DFT results

Fd-3m SrPd2(100) on Cmcm ZrSi2(010); r²SCAN+rVV10; ideal work of separation: 3.10 J/m^2; shortest film–substrate distance: 2.35 Å
P41212 SiO2(101) on P-3m1 HfSe2(0001); r²SCAN+rVV10; ideal work of separation: 0.97 J/m^2; shortest film–substrate distance: 1.94 Å; interface dipole potential step ΔV: 1.87 eV
F-43m GaP(110) on Fdd2 Au2O3(010), fit 3; r²SCAN+rVV10; ideal work of separation: 2.24 J/m^2; shortest film–substrate distance: 1.60 Å; interface dipole potential step ΔV: -1.19 eV
Ti2AlN(0001) on top of NiSi3P4(102); r²SCAN+rVV10 (remark: this method failed a lab check: work of separation); ideal work of separation: 3.74 J/m^2
HfC(100) on top of tetragonal YSi2(103); r²SCAN+rVV10; ideal work of separation: 1.96 J/m^2; shortest film–substrate distance: 1.85 Å; ΔΦ (HfC relative to YSi2): -0.05 eV
Fm-3m RbBr(100) on I4/mmm Sr4As2O(001), fit 2; r²SCAN+rVV10; ideal work of separation: 0.477 J/m^2; shortest film–substrate distance: 3.05 Å; interface dipole potential step ΔV: -0.718 eV
Cmcm SrSn(010) on Fm-3m Cu(111); r²SCAN+rVV10; ideal work of separation: 1.48 J/m^2; shortest film–substrate distance: 2.68 Å; ΔΦ (SrSn relative to Cu): -3.00 eV
Ta2Se(001) on top of PdCoO2(0001); r²SCAN+rVV10; ideal work of separation: 2.45 J/m^2; shortest film–substrate distance: 2.32 Å; ΔΦ (Ta2Se relative to PdCoO2): -0.74 eV